{"compound": "Ba2Pt3CuSn4", "space_group": "P-4m2", "system": "at 1.5 GPa", "method": "HSE06", "volume [Å³/atom]": 23.6}